Calculated properties

Rh (metallic rhodium) (P63/mmc, no. 194)
functional: PBEsol
conventional cell volume: 54.11 Å³
number of atoms in the cell: 4

Ti6IrPd5 (Immm, no. 71)
functional: r2SCAN
unit cell volume: 368.2 Å³
number of atoms in the cell: 24

3C-silicon carbide
functional: PBEsol
unit cell volume: 82.83 Å³
number of formula units Z: 4
volume per atom: 10.35 Å³

YbAgAs (P-62m, no. 189)
functional: r2SCAN
unit cell volume (9 atoms): 187.8 Å³

CoNiBe6 (Fm-3m, no. 225)
functional: r2SCAN
unit cell volume: 267.5 Å³
number of formula units Z: 4
volume per atom: 8.360 Å³

hexagonal-diamond germanium
functional: PBEsol
volume of the conventional unit cell: 91.82 Å³
number of atoms in the cell: 4
volume per atom: 22.96 Å³

NiPd3 (P4/mmm, no. 123)
functional: r2SCAN
unit cell volume (4 atoms): 55.80 Å³

Ca7N (R-3m, no. 166)
functional: r2SCAN+rVV10
conventional cell volume (hexagonal axes): 825.6 Å³
number of atoms in the cell: 24
volume per atom: 34.40 Å³

SnHgS2 (P3m1, no. 156)
functional: PET-MAD-S 1.6 (machine-learned potential)
unit cell volume: 110.8 Å³
number of atoms in the cell: 4

cubic tantalum monocarbide
functional: r2SCAN
unit cell volume: 89.19 Å³
number of formula units Z: 4

HfMoN2 (P-6m2, no. 187)
functional: PBE
conventional cell volume (Z = 1): 43.48 Å³

Tl2Hg3S4 (C2/c)
functional: RPBE
remark: it relaxed far from the starting structure
volume of the unit cell (36 atoms): 1423 Å³
volume per atom: 39.53 Å³